DFT results

Ac2CuSbTe5 (Pnma, orthorhombic) by r2SCAN -> volume 32.7 Å3/atom
Sr2ZnAs2 (Ibam, orthorhombic) by r2SCAN+rVV10 -> one-dimensional rms displacement of Sr atoms at 298 K 0.105 angstrom, one-dimensional rms displacement of Zn atoms at 298 K 0.103 angstrom, one-dimensional rms displacement of As atoms at 298 K 0.097 angstrom
Zr2GaAl3 (R-3m, rhombohedral) by r2SCAN -> bulk modulus K 122 GPa
NiS2 (P21/c, monoclinic) by r2SCAN+rVV10 -> onset of interband transitions 0.77 eV, solar-weighted absorptance of an optically thick sample 61 %, light transmittance τv of a 10 nm layer 37 %, width of the hyperbolic region 0.00 eV, average interband contribution to Im(ε) in the 800–2500 nm range 7.3
KNaFeBr4 (P21, monoclinic) by HSE06 -> calculated smallest direct gap 3.65 eV
CaCu2Ga (R-3m, rhombohedral) by OFR2 -> DOS within ~0.2 eV of EF 0.409 states/eV per atom, avg. Fermi velocity vF 7.398 10⁵ m/s
amorphous CoYHf (atomic ratio Co:Y:Hf = 73:19:8) by r2SCAN (remark: a learned potential made the glass) -> harmonic vibrational heat capacity per unit mass at 100 K 0.217 J g⁻¹ K⁻¹, harmonic vibrational heat capacity per unit mass at 150 K 0.271 J g⁻¹ K⁻¹, harmonic vibrational heat capacity per unit mass at 200 K 0.296 J g⁻¹ K⁻¹, harmonic vibrational heat capacity per unit mass at 250 K 0.310 J g⁻¹ K⁻¹, harmonic vibrational heat capacity per unit mass at 300 K 0.317 J g⁻¹ K⁻¹, harmonic vibrational heat capacity per unit mass at 400 K 0.325 J g⁻¹ K⁻¹
ZnInVO4F2 (Pna21, orthorhombic) by r2SCAN -> calculated energy gap 3.35 eV
Sc3Co2RuSn3 (P-62m, hexagonal) by r2SCAN -> Sc 3d electron count per atom (filled states) 1.9, scandium 3d band centre (filled states only, Fermi level at zero) -1.78 eV, Co 3d electron count per atom (filled states) 7.9, cobalt 3d band centre (filled states only, Fermi level at zero) -1.59 eV, Ru 4d electron count per atom (filled states) 7.6, ruthenium 4d band centre (filled states only, Fermi level at zero) -2.17 eV
Hg3GeS2F6 (C2/m, monoclinic) by r2SCAN -> E_hull 0.0 meV per atom, cohesive energy 3.08 eV per atom, ρ 6.81 g/cm³, SOC-corrected formation energy -1.712 eV per atom
Ru3IrO8 (Immm, orthorhombic), 193Ir Mössbauer effect by r2SCAN -> Ir IS vs. Ir metal -0.70 mm/s
MnWO3F2 (Cmcm, orthorhombic) by r2SCAN+U and HSE06 -> electronic contribution to the dielectric constant 3.32, ε_ion 10.8, RI 1.82, double refraction 0.186, electronic zero-frequency reflectivity R(0) 0.085, electronic polarizability 9.69 Å³ per formula unit
Au3NbTe4 (Ima2, orthorhombic) by SevenNet-0 (machine-learned potential) -> E_f -0.20 eV per atom
α-Ga2O3 (11-20) covered by VH2 by r2SCAN with HSE06 band edges (remark: this method failed its lab check) -> Schottky barrier Φn 0.73 eV, Schottky barrier Φp 3.89 eV
cubic ThO2 (110) on tetragonal CuInS2 (110) by r2SCAN+rVV10 with HSE06 band edges -> valence band offset ΔEv (positive if lower in CuInS2) -2.78 eV, conduction band offset ΔEc (positive if lower in CuInS2) 2.06 eV
Hf2Nb2Zn (I4/mmm, tetragonal) by r2SCAN -> ħω_p,a 5.9 eV, Drude plasma energy ħω_p in the c direction 3.4 eV
KP (P212121, orthorhombic), at 300 K by r2SCAN+rVV10 -> cubic anharmonic force as a percentage of the harmonic force at classical thermal displacements 26, percent of heat-carrying phonon scattering due to four-phonon processes 8, coherence contribution to lattice thermal conductivity in percent 16
K2Na4BiAs (Pmm2, orthorhombic) by PBEsol -> Voigt–Reuss–Hill shear modulus 8.18 GPa, VRH-averaged elastic modulus E 20.43 GPa, Poisson's ratio (Voigt–Reuss–Hill average) 0.249, longitudinal sound speed in the polycrystalline material 2.897 km s⁻¹, isotropic aggregate VS 1.675 km s⁻¹, elastic-constant Debye temperature TD 173.8 K
SmPtAl (Pnma, orthorhombic) by r2SCAN -> unscreened plasma frequency 3.3 eV, root-mean-square Fermi velocity 0.38 ×10⁶ m/s, Allen–Dynes logarithmically averaged phonon energy 10 meV, root-mean-square phonon energy ħω_2 weighted by electron–phonon coupling 15 meV, λ⟨ω²⟩ 130 meV², phonon energy at which the cumulative electron-phonon coupling λ(ω) reaches half its total 10 meV
Rb2Y2UTe6 (C2/m, monoclinic) by r2SCAN+rVV10 -> E_hull 34 meV per atom, cohesive energy 4.31 eV per atom, ρ 5.15 g/cm³, SOC-corrected formation energy -1.456 eV per atom
cubic NaF (100) on tetragonal SnO2 (100) by r2SCAN+rVV10 with HSE06 band edges -> valence band offset ΔEv (positive if lower in SnO2) -1.75 eV, conduction band offset ΔEc (positive if lower in SnO2) 4.23 eV
cubic NaBr (100)/rhombohedral TlBiS2 (0001), lattice match 2 by r2SCAN+rVV10 -> ideal work of separation (W_sep) 0.162 J/m^2, shortest interatomic distance across the interface 3.18 angstrom, dipole-induced potential shift at the interface -0.183 eV
KInI3 (R-3) by PBEsol -> volume 42.7 Å3/atom
Fm-3m Au(110) on P63/mmc AgAlO2(10-10) by r2SCAN+rVV10 (remark: this method failed a lab check: work of separation) -> ideal work of separation (W_sep) 1.07 J/m^2
SnTaVS6 (Cm, monoclinic), 2D sheet, 2 layers by HSE06+D3(BJ) -> magnetic moment per atom 0.22 μB per atom
Ta12C7N (P1, triclinic) by r2SCAN -> ρ 14.82 g/cm³, energy above the convex hull of competing phases 69 meV per atom, cohesive energy 8.34 eV per atom, DOS at the Fermi level 0.50 per eV per atom
Hf4Rh12P (Im-3m, cubic) by r2SCAN -> Bader volume averaged over Hf sites 12.3 Å3, Bader volume averaged over Rh sites 16.4 Å3, Bader volume averaged over P sites 9.5 Å3
Ta6CoB2 (P-62m, hexagonal) by r2SCAN -> magnetic moment per atom 0.00 μB per atom
Ba8LaYC10 (P4, tetragonal) by r2SCAN -> volume 23.5 Å3/atom
amorphous La34Al6O60 by r2SCAN+rVV10 (remark: a learned potential made the glass) -> Cahill-Pohl lower limit to the thermal conductivity at 300 K 0.71 W/(m K), glass-limit thermal conductivity from Cahill's formula for T ≫ ΘD 0.76 W/(m K), vL 4.42 km s⁻¹, vT 2.24 km s⁻¹
BaSiO3 (P-1) by HSE06 -> calculated energy gap 5.94 eV
low clinoenstatite MgSiO3, O_{i} by r2SCAN with HSE06 band edges (remark: further charges may be stable) -> acceptor ionization energy (0/-) 2.67 eV, transition level ε(0/-) measured down from the CBM 4.06 eV, transition level ε(-/2-) measured from the VBM 3.22 eV, transition level ε(-/2-) measured down from the CBM 3.50 eV